DFT results

| formula | space group | functional | calculated band gap [eV] |
|---|---|---|---|
| barium platinum fluoride BaPtF | R-3m | DFT-r2SCAN | 0.54 |